DFT results

At the HSE level, SrInReO₆ (P3̄1c) shows a computed bandgap energy of 2.98 eV.

According to r²SCAN, InIr₄Se₈ (F4̄3m) has an indium 5s density of states at the Fermi energy per eV per indium atom of 0.003, an indium 5p density of states at the Fermi energy per eV per indium atom of 0.018, an iridium 5d density of states at the Fermi energy per eV per iridium atom of 0.96 and a selenium 4p density of states at the Fermi energy per eV per selenium atom of 0.52.

According to r²SCAN, the KNa₁₁BiNb₃O₁₆ (110) surface (C2) (remark: may be polar) has a surface energy of 0.97 J/m2.

According to r2SCAN+U, Ni5Mn2O8 (Immm) has a cell volume per atom of 9.9 Å^3/atom.

According to PBEsol+DMFT, PtPd₂Au (P4/mmm) has a largest long-lived d-shell local moment in the paramagnetic state of 0.083 Bohr magnetons, a highest instantaneous on-site magnetic moment of the d electrons of 0.720 Bohr magnetons and a QP mass enhancement of 1.076.

According to r²SCAN, Ba₂IrZn₃Sn₄ (P4̄m2) has a hyperbolic spectral bandwidth Δ(ħω) of 0.00 eV and a mean imaginary part of the interband dielectric function from 800 to 2500 nm of 33.

According to r2SCAN+D3(BJ)-ATM, Ca₄P₂ClI (R3̄m) has a reciprocal of the direction-averaged inverse hole effective mass of 0.760 mₑ.

According to r²SCAN, Be₂Fe deposited on α-Ga₂O₃ (0001) has a γ_int of -3.10 J/m2.

According to r²SCAN, Sc₉Al₃O₂ (P3̄m1) has a mean atoms-in-molecules (AIM) charge on Sc of 1.20 e, a mean atoms-in-molecules (AIM) charge on Al of -2.33 e and a mean atoms-in-molecules (AIM) charge on O of -1.60 e.

According to r2SCAN+rVV10 and r2SCAN, AlSbO₃ (R3̄) has a conduction-band Fröhlich electron–phonon coupling constant of 1.92, a polaron binding energy for electrons of 164 meV, a polaron mass for electrons of 1.7 mₑ, a Fröhlich α (holes) of 1.40, a polaron binding energy E_p (holes) of 121 meV and a polaron mass for holes of 0.86 mₑ.

According to r2SCAN with HSE06 band edges, Hf-site Nb in K2NiF4-type Sr₂HfO₄ (remark: The perfect crystal gains by a distortion that a defect or a carrier set off in another calculation, so it is probably unstable at 0 K, and these numbers are for the undistorted form) has an unpaired-spin count for q = +1 of 0.00, an unpaired-spin count for q = 0 of 1, an unpaired-spin count for q = -1 of 2 and an unpaired-spin count for q = -2 of 3.

According to GGA-PBEsol, Ca₂LiIn₃Al₄ (P4̄m2) has a cell volume per atom of 22.7 Å^3/atom.